DFT results

| Crystal | Symmetry | Case | Functional | Lattice thermal conductivity κ_l parallel to c at T = 300 K from Boltzmann transport calculations with the PBEsol functional [W m-1 K-1] |
|---|---|---|---|---|
| rhombohedral La3YS6 | R-3, rhombohedral | temperature: 300 | PBEsol | 2.81 |